Calculated properties

* Si:Ga (N_Ga = 10^20.22 cm⁻³, T_growth = 600 °C): VASP (PBEsol with hybrid band edges) log10 of the holes per cm³ 20.17, acceptor level 0.0431 eV, supersaturation 0.601 eV
* LuAlO3 (P6_3/mmc, #194): HSE06 computed least direct gap 5.68 eV
* ThPN (P2_1/m, #11): HSE06 net moment 0.00 μB per atom
* Cs2HfW(CN)6 (Fm-3m, #225): r2SCAN density 4.14 g/cm³, cohesive energy 6.07 eV/atom
* TaRuRhCu (P4mm, #99): PET-OMat-S (machine-learned potential) (remark: without LO-TO splitting) top optical phonon 212 cm⁻¹
* YRh3Ga2 (Imma, #74): r2SCAN+rVV10 net moment 0.00 μB per atom
* LiBa2ScPb2 (P-4m2, #115): r2SCAN with spin-orbit coupling band gap by r2SCAN with spin-orbit coupling 0.05 eV, topological band gap by r2SCAN 0.00 eV
* GdIrPt (P4_122, #91): r2SCAN shear modulus 81.2 GPa, Young's modulus 213 GPa
* SnSiO4 (I4_1/amd, #141): HSE06 volume 10.5 Å³ per atom
* Mn3GeN (I4/mcm, #140): r2SCAN spin polarisation of the current -1 %, lowest plasma frequency of any direction 2.98 eV, highest plasma frequency of any direction 3.84 eV, resistivity times mean free path 18.1 10⁻¹⁶ Ω m², resistivity times mean free path, along the best axis 13.7 10⁻¹⁶ Ω m², resistivity times mean free path, along the worst axis 21.6 10⁻¹⁶ Ω m²
* Li3Y2Co9O18 (C2/m): r2SCAN energy of formation -1.88 eV per atom
* LaBiSb4 (P21/m): r2SCAN shear modulus 21 GPa, Young's modulus 54 GPa
* MoSBr (F-43m): r2SCAN electronic permittivity 7.54, lowest optical vibration at Γ 109 cm⁻¹, highest vibration at Γ, with the longitudinal shift 467 cm⁻¹, polar coupling factor 1/ε∞ − 1/ε0 0.0113
* Li2SrIr2O7 (I4/mmm, #139): r2SCAN (remark: the magnetic order is undecided) largest atomic moment 0.78 μB, magnetisation 0.35 T, size of the spin polarisation at Fermi level 75 %, lead of parallel spins over the best other order 3 meV per magnetic atom
* A15 Nb3Ir: PBE energy of formation -0.43 eV per atom
* BaPbSn2O6 (I4mm, #107), at the lattice parameters of BaPbTi2O6: HSE06 computed band gap 3.71 eV